Calculated properties

## rhombohedral K₂O (dipotassium monoxide) in R3̄m
SevenNet-0 (machine-learned potential) results
unit-cell volume (hexagonal axes, 18 atoms): 524.4 Å³

## hexagonal TaN (tantalum(III) nitride) in P6̄2m
TM results
unit-cell volume (6 atoms): 68.16 Å³
volume per atom: 11.36 Å³

## Y2PdSi in Amm2
r2SCAN results
unit-cell volume: 180.2 Å³
number of atoms in the cell: 8
volume per atom: 22.53 Å³

## tetragonal intermetallic Fe₇Co₃PdNi₃ in P4mm
PET-OMat-S (machine-learned potential) results
unit-cell volume: 164.3 Å³
number of formula units Z: 1

## cubic intermetallic HfAuCuIn in F4̄3m
MS1 results
unit-cell volume (16 atoms): 278.1 Å³

## tetragonal AsCaGeRu₂ in I4mm
r2SCAN+SOC results
unit-cell volume (10 atoms): 179.8 Å³

## Ta3Mn3C in P-31m
r2SCAN results
unit-cell volume: 216.9 Å³
number of formula units Z: 2
volume per atom: 15.49 Å³

## rhombohedral sodium vanadium bismuth oxide Na₂VBiO₆ in R3
PET-MAD-S 1.6 (machine-learned potential) results
unit-cell volume (hexagonal axes): 380.9 Å³
number of atoms in the cell: 30

## PbBrI in C2/m
vdW-DF results
unit-cell volume (Z = 4): 497.5 Å³

## Mg3Se2S in Pm
PET-OMAD-S (machine-learned potential) results
unit-cell volume: 298.7 Å³
number of formula units Z: 2

## monoclinic InSSbTe₂ in C2/m
r2SCAN+D4 results
unit-cell volume (20 atoms): 595.8 Å³

## orthorhombic praseodymium manganese germanide Pr₂Mn₃Ge in Ama2
PBE results
unit-cell volume: 465.6 Å³
number of formula units Z: 4

## cubic intermetallic TiCo in Pm3̄m
WC results
remark: doubtful: the cell isn't fully relaxed
unit-cell volume: 25.44 Å³
number of atoms in the cell: 2

## orthorhombic calcium magnesium oxide Ca₃MgO₄ in Cmmm
r2SCAN results
unit-cell volume: 203.4 Å³
number of atoms in the cell: 16

## Pd3CdH in Pm-3m
r2SCAN results
unit-cell volume (5 atoms): 65.80 Å³

## Sr2Ca2Ru4SiGe3 in I4mm
PBEsol results
unit-cell volume: 510.2 Å³
number of formula units Z: 2

## Sn5Si3 in Cm
optB88-vdW results
unit-cell volume: 485.3 Å³
number of formula units Z: 2

## tetragonal scandium bismuth selenide ScBiSe in P4/nmm
N12 results
unit-cell volume: 145.3 Å³
number of atoms in the cell: 6

## hexagonal RbBr₃ (rubidium tribromide) in P6₂22
r2SCAN results
unit-cell volume (Z = 3): 466.0 Å³

## trigonal HfSeTe in P3̄m1
PBE+D3(BJ) results
unit-cell volume (6 atoms): 159.7 Å³

## rhombohedral CMoNTi in R3m
r2SCAN results
unit-cell volume (hexagonal axes): 120.4 Å³
number of formula units Z: 3

## Cr3C2 in Cmcm
HSE12 results
unit-cell volume: 169.8 Å³
number of atoms in the cell: 20
volume per atom: 8.492 Å³

## tetragonal intermetallic MgMnCoPt in P4₂/mmc
r2SCAN results
remark: doubtful
unit-cell volume (Z = 2): 114.5 Å³
volume per atom: 14.32 Å³

## orthorhombic potassium nitride K₂N₃ in Fdd2
r2SCAN+rVV10 results
unit-cell volume: 1333 Å³
number of atoms in the cell: 40
volume per atom: 33.32 Å³